- GdPt (Pnma): vdW-DF-cx conventional cell volume (Z = 4) 176.1 Å³, volume per atom 22.01 Å³